a-Sc$_{0.9}$Sr$_{0.1}$O$_{1.45}$ gate dielectric on 4H-SiC; dielectric-dependent PBE0 (remark: a learned potential made the glass); computed insulator bandgap E$_{g}$ 5.91 eV
a-ZrO$_{1.71}$N$_{0.19}$ gate dielectric on SiGe$_{3}$; dielectric-dependent PBE0 (remark: a learned potential made the glass; this method failed its lab check); computed insulator bandgap E$_{g}$ 4.738 eV